First-principles data

Q: What does r2SCAN give for AgPuF₆ (R3̄, rhombohedral)?
A: The Pu spin moment magnitude (with SOC) is 2.61 μB and the net μ_spin (SOC) is 2.84 μB per formula unit.

Task: estimate the r2SCAN result for Pd₇Pt₂ (P3̄1m, trigonal).
Answer: Pd 4d contribution to N(EF) in states per eV per Pd atom 1.40 and Pt 5d contribution to N(EF) in states per eV per Pt atom 1.43

Q: What does HSE06 give for Li₂Ni₃Si (R3̄m, rhombohedral)?
A: The volume is 12.2 Å^3/atom.

Task: estimate the HSE06 result for C(In) in ZrAuIn (F4̄3m, cubic).
Answer: (+/0) level relative to the valence band maximum 0.25 eV, (+/0) level's depth below the conduction band minimum 0.43 eV, (0/-) level relative to the valence band maximum 0.34 eV, (0/-) level's depth below the conduction band minimum 0.34 eV, (-/2-) level relative to the valence band maximum 0.57 eV and (-/2-) level's depth below the conduction band minimum 0.11 eV

Task: estimate the HSE06 + SOC result for holes in Bi₆GeSe₁₀ (R3̄m, rhombohedral).
Answer: 900 K Seebeck coefficient when doped to 1e+20 carriers per cubic centimeter 239 μV/K and 900 K Seebeck coefficient when doped to 1e+21 carriers per cubic centimeter 112 μV/K

Task: estimate the r²SCAN+U result for a random solid solution of FeRhO₃ (R3̄c, rhombohedral).
Answer: average magnitude of the local Fe spin moment (atomic spheres) 3.88 μB and average magnitude of the local O spin moment (atomic spheres) 0.07 μB

Task: estimate the PBEsol result for Ti₆ZrMoC₄ (R3m, rhombohedral).
Answer: lowest ω_opt(Γ) (< 0 if imaginary) 185.2 cm-1, ρph(300 K) in the ab plane 93.28 μΩ-cm, phonon-induced electrical resistivity in the c direction at 300 K 94.27 μΩ-cm, e-ph coupling constant 0.491 and electron mean free path at 300 K 2.410 nm

Task: estimate the r²SCAN+rVV10 result for MnIn₂AlSe₆ (C2/c, monoclinic).
Answer: magnetization 0.19 T and electron spin polarisation at εF 100 %

Q: What does HSE06 give for Co₂VSi₃ (P4̄m2, tetragonal)?
A: The lowest ω_opt(Γ) (< 0 if imaginary) is 221.1 cm-1.

Task: estimate the r²SCAN+rVV10 with HSE06 band edges result for Sn(In) in AgIn₃P₂Te₂ (P4̄m2, tetragonal) (Wyckoff position 1d (0, 0, 0.5), growth conditions most favorable for the defect) (remark: further charges may be stable).
Answer: E_form at the VBM (q = +1) 0.10 eV

Q: What does r2SCAN give for barium closo-dodecaborate (P31c, trigonal)?
A: The rms displacement of Ba along c at 298 K is 0.122 Å, the rms displacement of Ba perpendicular to c at 298 K is 0.128 Å, the rms displacement of B along c at 298 K is 0.130 Å, the rms displacement of B perpendicular to c at 298 K is 0.134 Å, the rms displacement of H along c at 298 K is 0.184 Å and the rms displacement of H perpendicular to c at 298 K is 0.191 Å.

Task: estimate the HSE06 result for Pb₅Sn₂Se₇ (Immm, orthorhombic) (Immm-type order, 43% pairs of dissimilar atoms).
Answer: computed Eg 0.31 eV